Q: What does r2SCAN+rVV10 give for Sr₂ZnAsN (P2₁/m)?
A: The bulk modulus K is 59 GPa.